r²SCAN+rVV10 shifted to the HSE06 gap run on C₁₂H₄₄Cl₆N₆O₄ (P1̄) finished: refractive index at 589 nm (at 42° from c) = 1.61, refractive index at 589 nm (at 42° from b) = 1.62, refractive index at 589 nm (at 39° from a) = 1.63